First-principles data

* LaMnO3 (Pnma): HSE06 magnetic moment per atom 0.00 Bohr magnetons per atom
* Sc2CoGa (P4/mmm): HISS magnetic moment per atom 0.29 Bohr magnetons per atom
* V2(PO4)3 (P21/c): r²SCAN+U magnetic moment per atom 0.06 Bohr magnetons per atom
* Pb₂CoPoO₆ (P1̄): r²SCAN+U magnetic moment per atom 0.00 Bohr magnetons per atom
* HfNbMnFe (F4̄3m): r2SCAN magnetic moment per atom 0.00 Bohr magnetons per atom
* CuMnPtO6 (P-31c): r2SCAN magnetic moment per atom 0.33 Bohr magnetons per atom
* Cs2RuCl6 (Fm-3m): r²SCAN+rVV10 magnetic moment per atom 0.00 Bohr magnetons per atom
* Ba₁₃In₂ (P1̄): r2SCAN magnetic moment per atom 0.00 Bohr magnetons per atom
* WO₃ (P4/nmm): r²SCAN+rVV10 magnetic moment per atom 0.00 Bohr magnetons per atom
* UCu2P2 (P-3m1): PBEsol (remark: doubtful) magnetic moment per atom 0.40 Bohr magnetons per atom
* TiMnO4 (P21/c), -2% biaxial strain in the (001) plane: HSE06 magnetic moment per atom 0.00 Bohr magnetons per atom
* Ca₆Mg₂P (Fm3̄m): r2SCAN magnetic moment per atom 0.07 Bohr magnetons per atom
* CdGd₃O (R3̄m): SCAN+rVV10 magnetic moment per atom 0.00 Bohr magnetons per atom
* Mg₂TiZn₆ (P6/mmm): r2SCAN magnetic moment per atom 0.15 Bohr magnetons per atom
* K₂TiGeSi₂O₉ (P2₁/m): r²SCAN+U magnetic moment per atom 0.00 Bohr magnetons per atom
* Ti₄TaPd₃ (Pmmm): r2SCAN magnetic moment per atom 0.00 Bohr magnetons per atom
* LiBaUTe₃ (Cmcm): r²SCAN+rVV10 magnetic moment per atom 0.50 Bohr magnetons per atom
* LiV₂O₄ (R3̄m): r²SCAN+U magnetic moment per atom 0.43 Bohr magnetons per atom
* PrNiGe₃ (Cmmm): r2SCAN (remark: 4f moments left out) magnetic moment per atom 0.00 Bohr magnetons per atom
* RbLaPuCl₆ (P3̄1c): r²SCAN+U magnetic moment per atom 0.67 Bohr magnetons per atom
* Li₂SrUTe₄ (P2/m): r²SCAN+rVV10 magnetic moment per atom 0.00 Bohr magnetons per atom
* Cr₂Co₃Ir₃ (Fmmm), +2.25% axial strain along [100] at fixed cross-section: r2SCAN (remark: doubtful) magnetic moment per atom 0.05 Bohr magnetons per atom
* ZnFe₂(SeO₃)₄ (Pc): r²SCAN+U magnetic moment per atom 0.00 Bohr magnetons per atom
* WFe₂B₄ (Immm): r2SCAN magnetic moment per atom 0.00 Bohr magnetons per atom